DFT results

r2SCAN run on Ti4N3 (Pm-3m) finished: net moment = 1.22 μB/formula unit
r2SCAN run on Lu2NbO5(OH) (P2/c) finished: net moment = 0.00 μB/formula unit
r2SCAN run on La2Fe14B (P42/mnm) finished: net moment = 33.94 μB/formula unit
PBE run on Sb3AsO6 (P21) finished: net moment = 0.00 μB/formula unit
r2SCAN+rVV10 run on tetragonal CoSe (P4/nmm) finished: net moment = 0.00 μB/formula unit
r2SCAN run on HfRu8Si7 (R-3m) finished: net moment = 0.00 μB/formula unit
r2SCAN run on ScTiN2 (Fd-3m) finished: net moment = 0.00 μB/formula unit
vdW-DF2 run on CrGaF6 (P-3) (remark: another spin order may be lower) finished: net moment = 3.00 μB/formula unit
PBE run on HoAuGe (P63mc) (remark: 4f moments left out) finished: net moment = 0.00 μB/formula unit
r2SCAN run on LuMg3 (P-4m2) finished: net moment = 0.00 μB/formula unit
r2SCAN run on Li3Fe2SnO6 (P-1) finished: net moment = 0.00 μB/formula unit
r2SCAN run on RbCa5Ta2Nb4O19 (Pmc21) finished: net moment = 0.00 μB/formula unit